DFT results

DD-RSH-CAM predicts that a N-site vacancy (V_N) in CN₄Si₂ (Aea2) (8b site (0.03, 0.09, 0.06)) (remark: further charges may be stable) has an E_ZPL (hole capture, initial charge 0) of 3.90 eV, a Franck–Condon shift for hole capture at charge 0 of 1.77 eV, a mean phonon energy ħω for hole capture at q = 0 of 74 meV, a lower bound on the Huang–Rhys factor S for hole capture in charge state 0 of 23.8, a classical energy barrier for hole capture by multiphonon emission at charge 0 of 0.64 eV and an emission maximum assuming radiative hole capture by a center of charge 0 of 2.13 eV. r2SCAN with HSE06 band edges gives a Mg-site vacancy (V_Mg) in ordered Mg₀.₁₂₅Zn₀.₈₇₅Se (F4̄3m) (remark: further charges may be stable) a no-phonon line energy for electron trapping by the defect in charge state -1 of 1.40 eV, a relaxation energy E_rel (electron capture, initial charge -1) of 0.43 eV, a mean phonon energy Eph for capture of an electron by the -1 charge state of 19 meV, a lower bound on the HR factor for electron capture at charge -1 of 22.6, a classical ΔEb for nonradiative electron capture at charge -1 of 0.54 eV and an Eem (radiative e⁻ capture, initial charge -1) of 0.97 eV. r2SCAN with HSE06 band edges gives Ni on the Mg site (Ni_Mg) in BaC₄Mg₃O₁₂ (R32) (remark: further charges may be stable) an E_ZPL (hole capture, initial charge -1) of 4.95 eV, a Franck–Condon shift for hole capture at charge -1 of 1.44 eV, a mean phonon energy ħω for hole capture at q = -1 of 69 meV, a lower bound on the Huang–Rhys factor S for hole capture in charge state -1 of 20.7, a classical energy barrier for hole capture by multiphonon emission at charge -1 of 2.15 eV and an emission maximum assuming radiative hole capture by a center of charge -1 of 3.52 eV. HSE06 predicts that Ni on the Cd site (Ni_Cd) in CdTe has an E_ZPL (hole capture, initial charge -1) of 1.11 eV, a Franck–Condon shift for hole capture at charge -1 of 0.17 eV, a mean phonon energy ħω for hole capture at q = -1 of 13 meV, a lower bound on the Huang–Rhys factor S for hole capture in charge state -1 of 12.6, a classical energy barrier for hole capture by multiphonon emission at charge -1 of 1.31 eV and an emission maximum assuming radiative hole capture by a center of charge -1 of 0.94 eV. r2SCAN+rVV10 with HSE06 band edges gives a Cd interstitial (Cdᵢ) in CdKSb (P4/nmm) (remark: further charges may be stable) an E_ZPL (hole capture, initial charge 0) of 0.22 eV and a Franck–Condon shift for hole capture at charge 0 of 0.12 eV. r2SCAN+rVV10 with HSE06 band edges predicts that H in an interstitial position (Hᵢ) in Cs₂O₂ (Immm) (remark: further charges may be stable) has a no-phonon line energy for electron trapping by the defect in charge state 0 of 2.14 eV, a relaxation energy E_rel (electron capture, initial charge 0) of 0.86 eV, a mean phonon energy Eph for capture of an electron by the 0 charge state of 86 meV, a classical ΔEb for nonradiative electron capture at charge 0 of 0.48 eV, an Eem (radiative e⁻ capture, initial charge 0) of 1.28 eV and a spectral width of the emission at T = 300 K (e⁻ capture, initial q = 0) of 0.66 eV. r2SCAN+rVV10 with HSE06 band edges gives N on the S site (N_S) in CsS₂Tm (R3̄m) a no-phonon line energy for electron trapping by the defect in charge state 0 of 2.15 eV, a relaxation energy E_rel (electron capture, initial charge 0) of 0.74 eV, a mean phonon energy Eph for capture of an electron by the 0 charge state of 23 meV, a lower bound on the HR factor for electron capture at charge 0 of 32.2, a classical ΔEb for nonradiative electron capture at charge 0 of 0.68 eV and an Eem (radiative e⁻ capture, initial charge 0) of 1.42 eV. r2SCAN with HSE06 band edges predicts that a S interstitial (Sᵢ) in ordered Mg₀.₅Zn₀.₅S (Pmc2₁) has an E_ZPL (hole capture, initial charge -2) of 2.85 eV, a Franck–Condon shift for hole capture at charge -2 of 1.11 eV, an emission maximum assuming radiative hole capture by a center of charge -2 of 1.74 eV and an emission linewidth at 300 K for hole capture by the -2 charge state of 0.57 eV. r2SCAN with HSE06 band edges predicts that an O interstitial (Oᵢ) in CaO₂Zn (Pna2₁) has an E_ZPL (hole capture, initial charge -1) of 1.96 eV and a Franck–Condon shift for hole capture at charge -1 of 1.38 eV. r2SCAN with HSE06 band edges gives Ga on the Sr site (Ga_Sr) in paracelsian-type Ga₂O₈Si₂Sr a no-phonon line energy for electron trapping by the defect in charge state +1 of 3.25 eV, a relaxation energy E_rel (electron capture, initial charge +1) of 2.11 eV, a mean phonon energy Eph for capture of an electron by the +1 charge state of 45 meV, a classical ΔEb for nonradiative electron capture at charge +1 of 0.15 eV, an Eem (radiative e⁻ capture, initial charge +1) of 1.14 eV and a spectral width of the emission at T = 300 K (e⁻ capture, initial q = +1) of 0.87 eV. r2SCAN with HSE06 band edges predicts that P on Si's site in Cu2ZnSiS4 (Pmn21) has an E_ZPL (hole capture, initial charge 0) of 1.49 eV, a Franck–Condon shift for hole capture at charge 0 of 0.50 eV, a mean phonon energy ħω for hole capture at q = 0 of 33 meV, a lower bound on the Huang–Rhys factor S for hole capture in charge state 0 of 14.9, a classical energy barrier for hole capture by multiphonon emission at charge 0 of 0.50 eV and an emission maximum assuming radiative hole capture by a center of charge 0 of 0.99 eV. r2SCAN with HSE06 band edges predicts that Co on Cu's site in AgCuS (Pnma) has a no-phonon line energy for electron trapping by the defect in charge state +1 of 0.82 eV, a relaxation energy E_rel (electron capture, initial charge +1) of 0.23 eV, a mean phonon energy Eph for capture of an electron by the +1 charge state of 10 meV, a lower bound on the HR factor for electron capture at charge +1 of 23.7, a classical ΔEb for nonradiative electron capture at charge +1 of 0.37 eV and an Eem (radiative e⁻ capture, initial charge +1) of 0.58 eV. r2SCAN with HSE06 band edges predicts that C on O's site in SbP5O14 (Pnma) (site 8d at 0.12 0.5 0.68) has an E_ZPL (hole capture, initial charge -2) of 3.39 eV, a Franck–Condon shift for hole capture at charge -2 of 1.41 eV, a mean phonon energy ħω for hole capture at q = -2 of 101 meV, a classical energy barrier for hole capture by multiphonon emission at charge -2 of 0.70 eV, an emission maximum assuming radiative hole capture by a center of charge -2 of 1.98 eV and an emission linewidth at 300 K for hole capture by the -2 charge state of 0.91 eV. r2SCAN with HSE06 band edges predicts that Sn on the Al site (Sn_Al) in sapphire (Al₂O₃) (remark: further charges may be stable) has an E_ZPL (hole capture, initial charge -1) of 5.86 eV, a Franck–Condon shift for hole capture at charge -1 of 1.38 eV, a mean phonon energy ħω for hole capture at q = -1 of 77 meV, a lower bound on the Huang–Rhys factor S for hole capture in charge state -1 of 17.8, a classical energy barrier for hole capture by multiphonon emission at charge -1 of 3.63 eV and an emission maximum assuming radiative hole capture by a center of charge -1 of 4.48 eV. r2SCAN with HSE06 band edges gives Bi on the Zn site (Bi_Zn) in GaInO₄Zn (R3m) (remark: further charges may be stable) a no-phonon line energy for electron trapping by the defect in charge state +2 of 1.87 eV, a relaxation energy E_rel (electron capture, initial charge +2) of 0.69 eV, a mean phonon energy Eph for capture of an electron by the +2 charge state of 65 meV, a lower bound on the HR factor for electron capture at charge +2 of 10.6, a classical ΔEb for nonradiative electron capture at charge +2 of 0.50 eV and an Eem (radiative e⁻ capture, initial charge +2) of 1.18 eV. r2SCAN+rVV10 with HSE06 band edges predicts that Fe on the Sr site (Fe_Sr) in S₅SeSr₆ (C2/m) (crystallographic position 8j, x/a = 0.25, y/b = 0.33, z/c = 0.75) has a no-phonon line energy for electron trapping by the defect in charge state +1 of 2.14 eV, a relaxation energy E_rel (electron capture, initial charge +1) of 0.63 eV, a mean phonon energy Eph for capture of an electron by the +1 charge state of 27 meV, a lower bound on the HR factor for electron capture at charge +1 of 23.2, a classical ΔEb for nonradiative electron capture at charge +1 of 0.90 eV and an Eem (radiative e⁻ capture, initial charge +1) of 1.51 eV. r2SCAN with HSE06 band edges predicts that a Ba-site vacancy (V_Ba) in BaMo₃O₁₀ (P2₁/c) has an E_ZPL (hole capture, initial charge +1) of 2.02 eV. r2SCAN with HSE06 band edges gives I on Te's site in SrCuTeF (P4/nmm) an E_ZPL (hole capture, initial charge -1) of 1.54 eV, a Franck–Condon shift for hole capture at charge -1 of 0.43 eV, a mean phonon energy ħω for hole capture at q = -1 of 16 meV, a lower bound on the Huang–Rhys factor S for hole capture in charge state -1 of 25.9, a classical energy barrier for hole capture by multiphonon emission at charge -1 of 0.73 eV and an emission maximum assuming radiative hole capture by a center of charge -1 of 1.11 eV. r2SCAN+rVV10 with HSE06 band edges predicts that Cr on Sb's site in stibnite Sb2S3 (Pnma) (site 4c at 0.35 0.25 0.96) has an E_ZPL (hole capture, initial charge -1) of 1.37 eV, a Franck–Condon shift for hole capture at charge -1 of 0.52 eV, a mean phonon energy ħω for hole capture at q = -1 of 28 meV, a lower bound on the Huang–Rhys factor S for hole capture in charge state -1 of 18.7, a classical energy barrier for hole capture by multiphonon emission at charge -1 of 0.34 eV and an emission maximum assuming radiative hole capture by a center of charge -1 of 0.85 eV. r2SCAN with HSE06 band edges gives a S-site vacancy (V_S) in hexagonal Ga₂S₃ (6a site at (0.0, 0.35, 0.87)) (remark: further charges may be stable) a no-phonon line energy for electron trapping by the defect in charge state +2 of 1.51 eV, a relaxation energy E_rel (electron capture, initial charge +2) of 1.12 eV, a mean phonon energy Eph for capture of an electron by the +2 charge state of 15 meV, a lower bound on the HR factor for electron capture at charge +2 of 75.8 and a classical ΔEb for nonradiative electron capture at charge +2 of 0.03 eV. r2SCAN with HSE06 band edges gives an O-site vacancy (V_O) in LuO₆Y₃ (C2) (4c position, (x, y, z) = (0.14, 0.38, 0.26)) an E_ZPL (hole capture, initial charge +1) of 3.00 eV, a Franck–Condon shift for hole capture at charge +1 of 0.93 eV, a mean phonon energy ħω for hole capture at q = +1 of 47 meV, a lower bound on the Huang–Rhys factor S for hole capture in charge state +1 of 19.7, a classical energy barrier for hole capture by multiphonon emission at charge +1 of 1.15 eV and an emission maximum assuming radiative hole capture by a center of charge +1 of 2.07 eV. r2SCAN+rVV10 with HSE06 band edges gives P on the S site (P_S) in NbS₃-I (P1̄) (2i position, fractional coordinates 0.04, 0.13, 0.84) an E_ZPL (hole capture, initial charge -1) of 0.93 eV, a Franck–Condon shift for hole capture at charge -1 of 0.20 eV, a mean phonon energy ħω for hole capture at q = -1 of 29 meV, a lower bound on the Huang–Rhys factor S for hole capture in charge state -1 of 7.0, a classical energy barrier for hole capture by multiphonon emission at charge -1 of 0.65 eV and an emission maximum assuming radiative hole capture by a center of charge -1 of 0.73 eV. r2SCAN with HSE06 band edges predicts that a Ti interstitial (Tiᵢ) in O₂₀Sn₉Ti (C2/m) (remark: further charges may be stable) has an E_ZPL (hole capture, initial charge +3) of 2.36 eV. r2SCAN with HSE06 band edges gives In on the Sn site (In_Sn) in Al₂B₂F₂O₆Sn (I4₁/amd) a no-phonon line energy for electron trapping by the defect in charge state 0 of 2.91 eV, a relaxation energy E_rel (electron capture, initial charge 0) of 1.29 eV, a mean phonon energy Eph for capture of an electron by the 0 charge state of 57 meV, a lower bound on the HR factor for electron capture at charge 0 of 22.8, a classical ΔEb for nonradiative electron capture at charge 0 of 0.51 eV and an Eem (radiative e⁻ capture, initial charge 0) of 1.62 eV. r2SCAN with HSE06 band edges gives an O-site vacancy (V_O) in cristobalite-type AsBO₄ (remark: further charges may be stable) a no-phonon line energy for electron trapping by the defect in charge state +1 of 4.62 eV, a relaxation energy E_rel (electron capture, initial charge +1) of 1.20 eV, a mean phonon energy Eph for capture of an electron by the +1 charge state of 88 meV, a lower bound on the HR factor for electron capture at charge +1 of 13.6, a classical ΔEb for nonradiative electron capture at charge +1 of 2.43 eV and an Eem (radiative e⁻ capture, initial charge +1) of 3.42 eV. r2SCAN with HSE06 band edges predicts that N on O's site in Ba2CaWO6 (I4/m) (site 4e at 0 0 0.27) has a no-phonon line energy for electron trapping by the defect in charge state 0 of 2.54 eV, a relaxation energy E_rel (electron capture, initial charge 0) of 1.50 eV, a mean phonon energy Eph for capture of an electron by the 0 charge state of 48 meV, a lower bound on the HR factor for electron capture at charge 0 of 31.2, a classical ΔEb for nonradiative electron capture at charge 0 of 0.18 eV and an Eem (radiative e⁻ capture, initial charge 0) of 1.04 eV. r2SCAN with HSE06 band edges predicts that a Sb-site vacancy (V_Sb) in CuPdS₃Sb (P2₁2₁2₁) (remark: further charges may be stable) has a no-phonon line energy for electron trapping by the defect in charge state +1 of 0.84 eV and a relaxation energy E_rel (electron capture, initial charge +1) of 0.52 eV. r2SCAN with HSE06 band edges gives O on N's site in MgCN2 (P63/mmc) an E_ZPL (hole capture, initial charge 0) of 3.03 eV, a Franck–Condon shift for hole capture at charge 0 of 2.40 eV, a mean phonon energy ħω for hole capture at q = 0 of 87 meV, a lower bound on the Huang–Rhys factor S for hole capture in charge state 0 of 27.6 and a classical energy barrier for hole capture by multiphonon emission at charge 0 of 0.04 eV. r2SCAN with HSE06 band edges gives a Si-site vacancy (V_Si) in okayamalite (B₂Ca₂O₇Si) (remark: further charges may be stable) a no-phonon line energy for electron trapping by the defect in charge state -2 of 3.89 eV, a relaxation energy E_rel (electron capture, initial charge -2) of 4.22 eV, a mean phonon energy Eph for capture of an electron by the -2 charge state of 80 meV, a lower bound on the HR factor for electron capture at charge -2 of 52.6 and a classical ΔEb for nonradiative electron capture at charge -2 of 0.01 eV. DD-RSH-CAM predicts that Ni on the Al site (Ni_Al) in AlN has a no-phonon line energy for electron trapping by the defect in charge state 0 of 4.25 eV, a relaxation energy E_rel (electron capture, initial charge 0) of 0.85 eV, a mean phonon energy Eph for capture of an electron by the 0 charge state of 91 meV, a lower bound on the HR factor for electron capture at charge 0 of 9.4, a classical ΔEb for nonradiative electron capture at charge 0 of 3.39 eV and an Eem (radiative e⁻ capture, initial charge 0) of 3.40 eV. r2SCAN with HSE06 band edges predicts that F on the O site (F_O) in Ag₂O₃S (P2₁/c) (reduced coordinates (0.35, 0.22, 0.78), position 4e) has a no-phonon line energy for electron trapping by the defect in charge state +1 of 1.89 eV and a classical ΔEb for nonradiative electron capture at charge +1 of 0.02 eV. r2SCAN with HSE06 band edges predicts that N on the O site (N_O) in La₂O₆RhY (P2₁/c) (reduced coordinates (0.37, 0.21, 0.06), position 4e) has a no-phonon line energy for electron trapping by the defect in charge state 0 of 2.05 eV, a relaxation energy E_rel (electron capture, initial charge 0) of 0.72 eV, a mean phonon energy Eph for capture of an electron by the 0 charge state of 66 meV, a lower bound on the HR factor for electron capture at charge 0 of 10.9 and an Eem (radiative e⁻ capture, initial charge 0) of 1.33 eV.